Simulation summary

- C10H8I2N2Pd in C2/c: r2SCAN+rVV10 shifted to the HSE06 gap calculated optical absorption onset relative to Eg 0.19 eV, absorption threshold for vertical transitions at α = 10 μm⁻¹ 2.87 eV, absorption coefficient at 589 nm from direct transitions 0.00 per μm, ideal PCE at 0.5 μm absorber thickness (direct transitions only) 8.3 %
- KLa2AgS4 in Cmcm: r2SCAN+rVV10 shifted to the HSE06 gap calculated optical absorption onset relative to Eg 0.37 eV, absorption threshold for vertical transitions at α = 10 μm⁻¹ 3.57 eV, absorption coefficient at 589 nm from direct transitions 0.00 per μm, ideal PCE at 0.5 μm absorber thickness (direct transitions only) 7.0 %
- Cs2ThPu3O12 in C2/m: r2SCAN shifted to the HSE06 gap calculated optical absorption onset relative to Eg 0.20 eV, absorption threshold for vertical transitions at α = 10 μm⁻¹ 2.45 eV, absorption coefficient at 589 nm from direct transitions 0.00 per μm, ideal PCE at 0.5 μm absorber thickness (direct transitions only) 14.0 %
- In3Ta3O6(BO3)2 in P-62m: r2SCAN shifted to the HSE06 gap calculated optical absorption onset relative to Eg 0.77 eV, absorption threshold for vertical transitions at α = 10 μm⁻¹ 3.91 eV, absorption coefficient at 589 nm from direct transitions 0.00 per μm, ideal PCE at 0.5 μm absorber thickness (direct transitions only) 4.2 %
- Na2MnZr2Se6 in C2/m: r2SCAN+rVV10 shifted to the HSE06 gap calculated optical absorption onset relative to Eg 0.19 eV, absorption threshold for vertical transitions at α = 10 μm⁻¹ 2.12 eV, absorption coefficient at 589 nm from direct transitions 8.7 per μm, ideal PCE at 0.5 μm absorber thickness (direct transitions only) 24.1 %
- Sr3EuZr4O12 in Pm: r2SCAN shifted to the HSE06 gap calculated optical absorption onset relative to Eg 0.11 eV, absorption threshold for vertical transitions at α = 10 μm⁻¹ 6.27 eV, absorption coefficient at 589 nm from direct transitions 2.0 per μm, ideal PCE at 0.5 μm absorber thickness (direct transitions only) 20.2 %
- Cs2MnNp2Se6 in C2/m: r2SCAN+rVV10 shifted to the HSE06 gap calculated optical absorption onset relative to Eg 0.03 eV, absorption threshold for vertical transitions at α = 10 μm⁻¹ 2.00 eV, absorption coefficient at 589 nm from direct transitions 2.9 per μm, ideal PCE at 0.5 μm absorber thickness (direct transitions only) 24.6 %
- Mg2VO4 in I41/amd: r2SCAN+U shifted to the HSE06 gap calculated optical absorption onset relative to Eg 0.20 eV, absorption threshold for vertical transitions at α = 10 μm⁻¹ 5.51 eV, absorption coefficient at 589 nm from direct transitions 0.00 per μm, ideal PCE at 0.5 μm absorber thickness (direct transitions only) 8.5 %
- RbLuSe4 in P4/nbm: r2SCAN+rVV10 shifted to the HSE06 gap calculated optical absorption onset relative to Eg 1.35 eV, absorption threshold for vertical transitions at α = 10 μm⁻¹ 2.73 eV, absorption coefficient at 589 nm from direct transitions 0.00 per μm, ideal PCE at 0.5 μm absorber thickness (direct transitions only) 5.0 %
- LuSeAt in Pmmn: r2SCAN+rVV10 shifted to the HSE06 gap calculated optical absorption onset relative to Eg 0.61 eV, absorption threshold for vertical transitions at α = 10 μm⁻¹ 3.50 eV, absorption coefficient at 589 nm from direct transitions 0.00 per μm, ideal PCE at 0.5 μm absorber thickness (direct transitions only) 2.5 %
- Rb3Ba2USe6 in C2/m: r2SCAN+rVV10 shifted to the HSE06 gap calculated optical absorption onset relative to Eg 0.22 eV, absorption threshold for vertical transitions at α = 10 μm⁻¹ 2.88 eV, absorption coefficient at 589 nm from direct transitions 0.00 per μm, ideal PCE at 0.5 μm absorber thickness (direct transitions only) 12.8 %
- BaLaAgTe3 in Cmcm: r2SCAN+rVV10 shifted to the HSE06 gap calculated optical absorption onset relative to Eg 0.52 eV, absorption threshold for vertical transitions at α = 10 μm⁻¹ 2.93 eV, absorption coefficient at 589 nm from direct transitions 1.1 per μm, ideal PCE at 0.5 μm absorber thickness (direct transitions only) 15.4 %
- RbGe2VCl8 in P-1: r2SCAN+U+rVV10 shifted to the HSE06 gap calculated optical absorption onset relative to Eg 0.22 eV, absorption threshold for vertical transitions at α = 10 μm⁻¹ 4.18 eV, absorption coefficient at 589 nm from direct transitions 0.00 per μm, ideal PCE at 0.5 μm absorber thickness (direct transitions only) 9.2 %
- Na3FePd2O6 in P-1: r2SCAN+U shifted to the HSE06 gap calculated optical absorption onset relative to Eg 0.13 eV, absorption threshold for vertical transitions at α = 10 μm⁻¹ 2.61 eV, absorption coefficient at 589 nm from direct transitions 0.00 per μm, ideal PCE at 0.5 μm absorber thickness (direct transitions only) 15.9 %
- CoSCl in C2/m: r2SCAN+rVV10 shifted to the HSE06 gap calculated optical absorption onset relative to Eg 0.27 eV, absorption threshold for vertical transitions at α = 10 μm⁻¹ 2.95 eV, absorption coefficient at 589 nm from direct transitions 0.00 per μm, ideal PCE at 0.5 μm absorber thickness (direct transitions only) 8.2 %
- CH3NH3SnBr3 in Pm: r2SCAN+rVV10 shifted to the HSE06 gap calculated optical absorption onset relative to Eg 0.08 eV, absorption threshold for vertical transitions at α = 10 μm⁻¹ 2.22 eV, absorption coefficient at 589 nm from direct transitions 8.6 per μm, ideal PCE at 0.5 μm absorber thickness (direct transitions only) 30.8 %